Computed values

| Formula | Space group | Functional | Result |
|---|---|---|---|
| C10H6CdN10O6 | C2/c, No. 15 | r2SCAN+rVV10 | B/G 2.65; speed of longitudinal sound waves 3.70 km s⁻¹; transverse wave speed c_T 1.85 km s⁻¹; v_m 2.08 km s⁻¹; Debye temperature (Θ_D) 277 K; minimum lattice thermal conductivity 0.83 W m-1 K-1 |
| Zr4CuSi4 | C2/m | r²SCAN | elastic stiffness C46 1.6 GPa |
| Na6CoBr6Cl2 | R-3m, No. 166 | HSE06 | calculated minimum direct band gap 3.96 eV |
| BaAg2Sn3 | P6/mmm | HSEsol | calculated band-gap energy 0.00 eV |